Computed values

At the PET-OMat-S (machine-learned potential) level, CaLaPrZn (I4/mmm) shows a minimum optical phonon frequency ω_min at the Γ point (imaginary modes negative) of 50.10 cm-1.
At the SevenNet-l3i5 (machine-learned potential) level, Y₂Fe₂In (Cmmm) shows a minimum optical phonon frequency ω_min at the Γ point (imaginary modes negative) of 82.16 cm-1.
At the PBEsol level, TiRh₂Ga (P4/mmm) shows a minimum optical phonon frequency ω_min at the Γ point (imaginary modes negative) of 100.3 cm-1.
According to N12, AuNi₂Sn (P4/mmm) has a minimum optical phonon frequency ω_min at the Γ point (imaginary modes negative) of 41.72 cm-1.
According to PBEsol, YRhCuZn (F-43m) has a minimum optical phonon frequency ω_min at the Γ point (imaginary modes negative) of 96.56 cm-1.
At the PET-OMat-S (machine-learned potential) level, Hf₃As₄ (I-43d) shows a minimum optical phonon frequency ω_min at the Γ point (imaginary modes negative) of 52.94 cm-1.
According to r2SCAN, La₆Cu₃Ni (Amm2) (ε_[010] = +1%, uniaxial) has a minimum optical phonon frequency ω_min at the Γ point (imaginary modes negative) of -37.20 cm-1.
According to PBEsol, Ta2NbWO6 (R3) has a minimum optical phonon frequency ω_min at the Γ point (imaginary modes negative) of 115.7 cm-1.